Simulation summary

FePt3/AlGaN2(0001) Schottky contact | r²SCAN with HSE06 band edges (remark: this method failed its lab check) | Ec − EF at the interface: 2.55 eV | EF − Ev at the interface: 1.63 eV
Sr0.7Si0.3O1.3/GaN interface | r²SCAN with hybrid band edges (remark: a learned potential made the glass; this method failed a lab check: barrier for electrons) | conduction-band offset ΔEc (insulator relative to the semiconductor): 1.97 eV
Pd(111)/Sc2Si2O7(111) interface | r²SCAN+rVV10 with HSE06 band edges | Ec − EF at the interface: 2.72 eV
cubic HoTl(100) contact on cubic SrO(100) | r²SCAN+rVV10 with HSE06 band edges (remark: this method failed a lab check: a barrier's change between two metals on one substrate; 4f levels left out) | Ec − EF at the interface: -0.214 eV | EF − Ev at the interface: 4.99 eV
TiN(100)–monolayer MoSe2 interface | r²SCAN+rVV10 with HSE06 band edges (remark: this method failed a lab check: a barrier's change between two contacts, against spectra) | Ec − EF at the interface: 0.214 eV | EF − Ev at the interface: 1.591 eV
Ta2Si/GaN(0001) Schottky contact | r²SCAN with HSE06 band edges (remark: this method failed its lab check) | Ec − EF at the interface: 0.37 eV | EF − Ev at the interface: 2.79 eV
Si2Tm2O7/4H-SiC interface | r²SCAN with hybrid band edges (remark: a learned potential made the glass; this method failed a lab check: barrier for electrons; 4f levels left out) | conduction-band offset ΔEc (insulator relative to the semiconductor): 1.522 eV
TiOs/4H-SiC(0001) Schottky contact | r²SCAN with HSE06 band edges (remark: this method failed its lab check) | Ec − EF at the interface: 1.07 eV | EF − Ev at the interface: 2.07 eV